Simulation summary

Calculations on Na3OCl [Pm-3m] with LDA yield a hole mass (harmonic mean over directions) of 1.599 m_e.

With PBE, we obtain for TiMo2N3 [P-3m1] a volume of 9.9 Å³/atom.

Calculations on SnSiO4 [F-43m] with PBEsol (remark: without LO-TO splitting) yield a top optical phonon of 1084 cm-1.

With PBEsol, we obtain for ScAlN2 [R-3m] an energy of formation of -1.66 eV/atom.

Calculations on Au₃KS₂ [#194] with HSE06 yield a theoretical band gap of 1.82 eV.

Calculations on V₃OBr₆ [#12] with r2SCAN+rVV10 yield a mean electron mass of 32.15 m_e.

Calculations on LiCu3S [P4/nmm] with PBEsol, from the Fermi surface yield a mean plasma frequency of 2.84 eV.

With PBEsol, we obtain for perovskite MgKF₃ [#221] a theoretical smallest direct gap of 7.455 eV.